{"compound": "Ag2NiGeS4", "space_group": "P1", "method": "r2SCAN shifted to the HSE06 gap", "calculated absorption onset energy minus bandgap [eV]": 0.23, "direct absorption onset at α = 10 μm⁻¹ [eV]": 2.27, "α_direct at λ = 589 nm [per μm]": 3.0, "ideal solar cell efficiency for a 0.5 μm thick absorber with direct absorption only [%]": 20.8}
{"compound": "RuBaF6", "space_group": "R-3m, #166", "method": "r2SCAN shifted to the HSE06 gap", "calculated absorption onset energy minus bandgap [eV]": 0.08, "direct absorption onset at α = 10 μm⁻¹ [eV]": 6.00, "α_direct at λ = 589 nm [per μm]": 0.00, "ideal solar cell efficiency for a 0.5 μm thick absorber with direct absorption only [%]": 2.6}
{"compound": "RbPo", "space_group": "Pbam, #55", "method": "r2SCAN+rVV10 shifted to the HSE06 gap", "calculated absorption onset energy minus bandgap [eV]": 0.49, "direct absorption onset at α = 10 μm⁻¹ [eV]": 1.79, "ideal solar cell efficiency for a 0.5 μm thick absorber with direct absorption only [%]": 19.4}
{"compound": "Bi4As2Se3", "space_group": "P-3m1, #164", "method": "r2SCAN+rVV10 shifted to the HSE06 gap", "calculated absorption onset energy minus bandgap [eV]": 0.32, "direct absorption onset at α = 10 μm⁻¹ [eV]": 1.20, "α_direct at λ = 589 nm [per μm]": 130, "ideal solar cell efficiency for a 0.5 μm thick absorber with direct absorption only [%]": 16.5}
{"compound": "Na2Ag3OsO6", "space_group": "C2/m", "method": "r2SCAN shifted to the HSE06 gap", "calculated absorption onset energy minus bandgap [eV]": 0.19, "direct absorption onset at α = 10 μm⁻¹ [eV]": 1.48, "α_direct at λ = 589 nm [per μm]": 28, "ideal solar cell efficiency for a 0.5 μm thick absorber with direct absorption only [%]": 27.0}
{"compound": "TaHg3Se2F6", "space_group": "C2/m, #12", "method": "r2SCAN+rVV10 shifted to the HSE06 gap", "calculated absorption onset energy minus bandgap [eV]": 0.40, "direct absorption onset at α = 10 μm⁻¹ [eV]": 0.97, "α_direct at λ = 589 nm [per μm]": 12, "ideal solar cell efficiency for a 0.5 μm thick absorber with direct absorption only [%]": 8.1}
{"compound": "In2SbP", "space_group": "Cm, #8", "method": "r2SCAN+rVV10 shifted to the HSE06 gap", "calculated absorption onset energy minus bandgap [eV]": 0.29, "direct absorption onset at α = 10 μm⁻¹ [eV]": 1.97, "α_direct at λ = 589 nm [per μm]": 12, "ideal solar cell efficiency for a 0.5 μm thick absorber with direct absorption only [%]": 13.0}
{"compound": "UNa3S4", "space_group": "P2/c, #13", "method": "r2SCAN shifted to the HSE06 gap", "calculated absorption onset energy minus bandgap [eV]": 0.49, "direct absorption onset at α = 10 μm⁻¹ [eV]": 3.33, "α_direct at λ = 589 nm [per μm]": 0.00, "ideal solar cell efficiency for a 0.5 μm thick absorber with direct absorption only [%]": 4.5}
{"compound": "V3O7", "space_group": "Pmmn, #59", "method": "r2SCAN+U+rVV10 shifted to the HSE06 gap", "calculated absorption onset energy minus bandgap [eV]": 0.24, "direct absorption onset at α = 10 μm⁻¹ [eV]": 2.43, "α_direct at λ = 589 nm [per μm]": 0.00, "ideal solar cell efficiency for a 0.5 μm thick absorber with direct absorption only [%]": 10.3}
{"compound": "MoRh2Ba3O9", "space_group": "P63/mmc, #194", "method": "r2SCAN shifted to the HSE06 gap", "calculated absorption onset energy minus bandgap [eV]": 0.08, "direct absorption onset at α = 10 μm⁻¹ [eV]": 2.61, "α_direct at λ = 589 nm [per μm]": 0.00, "ideal solar cell efficiency for a 0.5 μm thick absorber with direct absorption only [%]": 12.4}
{"compound": "PuNa2Br6", "space_group": "Pnnm, #58", "method": "r2SCAN+rVV10 shifted to the HSE06 gap", "calculated absorption onset energy minus bandgap [eV]": 0.05, "direct absorption onset at α = 10 μm⁻¹ [eV]": 3.11, "α_direct at λ = 589 nm [per μm]": 0.00, "ideal solar cell efficiency for a 0.5 μm thick absorber with direct absorption only [%]": 15.8}
{"compound": "BaLi2GeTe3S", "space_group": "Cm, #8", "method": "r2SCAN+rVV10 shifted to the HSE06 gap", "calculated absorption onset energy minus bandgap [eV]": 1.04, "direct absorption onset at α = 10 μm⁻¹ [eV]": 2.95, "α_direct at λ = 589 nm [per μm]": 0.68, "ideal solar cell efficiency for a 0.5 μm thick absorber with direct absorption only [%]": 11.7}